PBE predicts that orthorhombic CsGeI2Br (space group Pmm2, no. 25) has a unit-cell volume (Z = 1) of 203.3 Å³ and a volume per atom of 40.65 Å³.